DFT results

Calculations on monoclinic intermetallic Mg3Au4Al2 (C2/m) with r²SCAN yield a C46 of 9.0 GPa.
With r²SCAN, we obtain for orthorhombic intermetallic Mo5Cr (Cmmm) a C44 of 101 GPa, a C55 of 102 GPa and a C66 of 161 GPa.
With r2SCAN+U, we obtain for FeTaO4 (C2/m) a C44 of 46.6 GPa, a C55 of 49.3 GPa, a C66 of 54.3 GPa, a C15 of -3.1 GPa, a C25 of -7.0 GPa and a C35 of 4.1 GPa.
With r2SCAN+U, we obtain for triclinic As2 Cu1 Fe2 H2 O10 (P-1) a C11 of 132 GPa, a C12 of 36.2 GPa, a C13 of 58.4 GPa, a C22 of 150 GPa, a C23 of 35.3 GPa and a C33 of 138 GPa.
Calculations on orthorhombic intermetallic Ba5Sr12Ca (Cmmm) with r²SCAN yield a C11 of 14.7 GPa, a C12 of 8.6 GPa, a C13 of 10.3 GPa, a C22 of 24.0 GPa, a C23 of 1.2 GPa and a C33 of 21.8 GPa.
With r²SCAN, we obtain for monoclinic CaY5S6 (calcium yttrium sulfide) (C2/m) a C11 of 158 GPa, a C12 of 50.2 GPa, a C13 of 70.0 GPa, a C22 of 158 GPa, a C23 of 72.8 GPa and a C33 of 135 GPa.
With r²SCAN, we obtain for orthorhombic intermetallic Sc2MgZr3 (Cmcm) a C11 of 93.7 GPa, a C12 of 56.4 GPa, a C13 of 57.8 GPa, a C22 of 87.3 GPa, a C23 of 55.6 GPa and a C33 of 88.9 GPa.
With r²SCAN, we obtain for Li2SeO4·H2O (P21) a C46 of -0.1 GPa.
With r²SCAN, we obtain for monoclinic Sr3Ag4Ge2 (strontium silver germanide) (C2/m) a C46 of 3.1 GPa.
Calculations on monoclinic Ge2 La6 P1 Se3 (C2/m) with r2SCAN+rVV10 yield a C44 of 68.0 GPa, a C55 of 33.8 GPa, a C66 of 30.2 GPa, a C15 of 18.4 GPa, a C25 of -8.8 GPa and a C35 of -6.6 GPa.
With r²SCAN, we obtain for hexagonal Ti6ZnAs2 (titanium zinc arsenide) (P-62m) a C11 of 254 GPa, a C12 of 95.0 GPa, a C13 of 96.1 GPa, a C33 of 188 GPa and a C44 of 91.6 GPa.
With r²SCAN, we obtain for monoclinic Sr2LaBiO6 (strontium lanthanum bismuth oxide) (C2/m) a C46 of -9.6 GPa.